Computed values

HSE06 + spin-orbit coupling gives valence-band holes in B$_{2}$CaO$_{6}$Sr$_{2}$ (space group C2/m) a thermopower at 600 K for a doping level of 1e+18 cm⁻³ of 715 μV K⁻¹, a thermopower at 600 K for a doping level of 1e+19 cm⁻³ of 517 μV K⁻¹, a thermopower at 600 K for a doping level of 1e+20 cm⁻³ of 320 μV K⁻¹ and a thermopower at 600 K for a doping level of 1e+21 cm⁻³ of 138 μV K⁻¹.